First-principles data

Compound  Space group  Functional  Remark  Result
ZnMnTi₂O₆  R3, No. 146  r2SCAN+U  -  unit cell volume (hexagonal axes) 315.6 Å³; number of atoms in the cell 30
VSe  #62  DFT-PBEsol  -  unit cell volume (Z = 4) 121.7 Å³
LaNi<sub>4</sub>Al<sub>8</sub>  #139  DFT-PBE  -  unit cell volume (26 atoms) 388.2 Å³
Sr2ZrTiO6  I4/m  SevenNet-0 (machine-learned potential)  -  unit cell volume (20 atoms) 266.0 Å³
Y<sub>3</sub>Fe<sub>4</sub>Rh<sub>2</sub>Ge<sub>2</sub>Si<sub>4</sub>  #139  DFT-r2SCAN  -  unit cell volume (Z = 2) 488.7 Å³; volume per atom 16.29 Å³
ZrFeNi<sub>4</sub>  #216  DFT-r2SCAN  -  unit cell volume 301.2 Å³; number of atoms in the cell 24
RbBa<sub>2</sub>P<sub>5</sub>O<sub>15</sub>  #7  BEEF-vdW  -  unit cell volume 735.5 Å³; number of atoms in the cell 46; volume per atom 15.99 Å³
ZrNb<sub>2</sub>WO<sub>4</sub>(AsO<sub>4</sub>)<sub>4</sub>  #75  r2SCAN+rVV10  -  unit cell volume (28 atoms) 346.9 Å³; volume per atom 12.39 Å³
ordered ZnS<sub>0.75</sub>Se<sub>0.25</sub>  #160  PET-OMat-S+D3(BJ) (machine-learned potential)  -  unit cell volume (hexagonal axes, 24 atoms) 485.6 Å³; volume per atom 20.23 Å³
BaSe  #194  BEEF-vdW  -  unit cell volume 148.8 Å³; number of atoms in the cell 4
Sc<sub>2</sub>CdS<sub>4</sub>  #227  DFT (LDA)  -  unit cell volume (Z = 8) 1185 Å³
Cs<sub>3</sub>As<sub>2</sub>Br<sub>9</sub>  #164  r2SCAN+rVV10  -  unit cell volume 472.4 Å³; number of formula units Z 1
Pd<sub>13</sub>Ga<sub>2</sub>  #12  DFT-r2SCAN  -  unit cell volume (30 atoms) 442.5 Å³
SrMgAgSn<sub>2</sub>  #119  DFT-PBEsol  -  unit cell volume (10 atoms) 257.4 Å³; volume per atom 25.74 Å³
CsInCl<sub>3</sub>  #87  HSEsol  -  unit cell volume (Z = 20) 3134 Å³; volume per atom 31.34 Å³
Na2H(OH)  Pm  DFT-PBEsol  -  unit cell volume (Z = 4) 234.8 Å³
Ni<sub>7</sub>GeAs<sub>2</sub>  #139  DFT-r2SCAN  -  unit cell volume 246.6 Å³; number of atoms in the cell 20
MgZnBe2O4  Pc  DFT-r2SCAN  -  unit cell volume 144.5 Å³; number of formula units Z 2; volume per atom 9.030 Å³
Al<sub>5</sub>Bi<sub>2</sub>AsSe<sub>3</sub>  #25  SevenNet-l3i5 (machine-learned potential)  -  unit cell volume 328.8 Å³; number of atoms in the cell 11
YInGa<sub>2</sub>N<sub>4</sub>  #156  DFT-r2SCAN  -  unit cell volume 112.6 Å³; number of atoms in the cell 8
PbLaSbO<sub>6</sub>  #149  DFT-HSE06  -  unit cell volume (Z = 1) 133.0 Å³; volume per atom 14.78 Å³
L12 Co<sub>3</sub>Al  -  DFT-PBEsol  -  unit cell volume (Z = 1) 43.87 Å³
half-Heusler ZrIrSb  -  r2SCAN+rVV10  -  unit cell volume 251.4 Å³; number of formula units Z 4
BaAuSn  P63/mmc  WC  doubtful: it relaxed to a cell whose proportions differ from the given one's by over 8%  unit cell volume (6 atoms) 181.0 Å³
RaHfO3  Pm-3m  DFT-r2SCAN  -  unit cell volume (5 atoms) 75.05 Å³
Ni<sub>2</sub>CuSn  #156  DFT-r2SCAN  -  unit cell volume 155.8 Å³; number of atoms in the cell 12
cubic MoC  -  MACE-MPA-0 (machine-learned potential)  -  unit cell volume 82.64 Å³; number of atoms in the cell 8
CrMoO<sub>6</sub>  #127  PET-OMat-S (machine-learned potential)  -  unit cell volume 209.6 Å³; number of formula units Z 2
SrCaCoF<sub>7</sub>  #62  r2SCAN+U  -  unit cell volume 569.6 Å³; number of formula units Z 4
AsIO<sub>6</sub>  #148  r2SCAN+rVV10  -  unit cell volume (hexagonal axes, 24 atoms) 246.0 Å³; volume per atom 10.25 Å³
YCoP<sub>2</sub>  #119  DFT-r2SCAN  -  unit cell volume (8 atoms) 131.0 Å³
SbO(AsO<sub>4</sub>)  #19  r2SCAN+rVV10  -  unit cell volume (28 atoms) 392.0 Å³; volume per atom 14.00 Å³